According to DFT-HSE06, ZnIrCo₂ (space group P4/mmm) (remark: another spin order may be lower) has a net magnetic moment of 4.68 μB/formula unit.
At the r2SCAN+rVV10 level, NdPrTe₂ (space group P4/mmm) (remark: 4f moments left out) shows a net magnetic moment of 0.00 μB/formula unit.
According to DFT-r2SCAN, ZnBiO₃ (space group R3) has a net magnetic moment of 0.00 μB/formula unit.
At the r2SCAN+U level, Mn₃Li₆O₂F₈ (space group P-4m2) shows a net magnetic moment of 0.00 μB/formula unit.
According to DFT-r2SCAN, Au₃LaO₆ (space group P2₁/c) has a net magnetic moment of 0.00 μB/formula unit.
At the DFT-r2SCAN level, NaGeTe (space group P4/nmm) shows a net magnetic moment of 0.00 μB/formula unit.
According to r2SCAN+rVV10, SrCsPS₄ (space group Pnma) has a net magnetic moment of 0.00 μB/formula unit.
According to r2SCANh, CdCr2Te4 (space group Fd-3m) has a net magnetic moment of 6.00 μB/formula unit.
According to DFT-PBEsol, NbVO₄ (space group F222) (remark: another spin order may be lower) has a net magnetic moment of 1.84 μB/formula unit.
According to r2SCAN0, NbO₅As (space group P4/n) has a net magnetic moment of 0.00 μB/formula unit.
According to r2SCAN+rVV10, K2CaSiTe4 (space group I-42m) has a net magnetic moment of 0.00 μB/formula unit.
According to DFT-r2SCAN, SnKCs₃O₄ (space group Cc) has a net magnetic moment of 0.00 μB/formula unit.